We ran PBE on CaFCl (P4/nmm) and found that its cell volume (Z = 2) is 105.8 Å³.
We ran SevenNet-0 (machine-learned potential) on CuK₅Sb₂ (R-3m) and found that its cell volume (hexagonal axes) is 858.4 Å³ and its number of formula units Z is 3.
When MoYRa₂O₆ (Fm-3m) is calculated with r2SCAN+rVV10, the cell volume (40 atoms) is 602.5 Å³.
We ran PET-MAD-S 1.6 (machine-learned potential) on InGa₅N₆ (P3m1) and found that its cell volume (Z = 1) is 144.5 Å³ and its volume per atom is 12.05 Å³.
When Al₄TaTi (Amm2) is calculated with PET-MAD-S 1.6 (machine-learned potential), the cell volume (12 atoms) is 188.8 Å³.
When VSnS2Te2 (P3m1) is calculated with LDA (remark: doubtful), the cell volume (6 atoms) is 136.5 Å³ and the volume per atom is 22.75 Å³.
We ran HSE06 on In₅N₄As (I-4m2) and found that its cell volume (Z = 2) is 351.7 Å³.
We ran r2SCAN+U on Cu₃LuO₄ (Pm-3n) and found that its cell volume (16 atoms) is 173.0 Å³ and its volume per atom is 10.81 Å³.
When SnCdCu₂TeSe₃ (Cm) is calculated with HSE06+D3, the cell volume (16 atoms) is 398.2 Å³.
We ran AM05 on Sc2InAlO6 (R3) and found that its cell volume (hexagonal axes) is 332.8 Å³, its number of formula units Z is 3 and its volume per atom is 11.09 Å³.
When PtBa₂SiO₆ (C2/c) is calculated with r²SCAN, the cell volume is 642.4 Å³ and the number of formula units Z is 4.
When Ga₂In₂ZnO₇ (P6₃mc) is calculated with r²SCAN, the cell volume (Z = 2) is 278.2 Å³.
When Nb₂FePb₃O₉ (P-3m1) is calculated with r²SCAN, the cell volume is 196.1 Å³ and the number of formula units Z is 1.
When TiO2 (Fd-3m) is calculated with PBE, the cell volume is 591.3 Å³ and the number of atoms in the cell is 24.
When ScNiO₂ (R-3m) is calculated with r2SCAN+U, the cell volume (hexagonal axes) is 153.7 Å³ and the number of atoms in the cell is 12.
When Mn₅CP₂ (C2/m) is calculated with r2SCAN+rVV10, the cell volume (Z = 4) is 363.8 Å³ and the volume per atom is 11.37 Å³.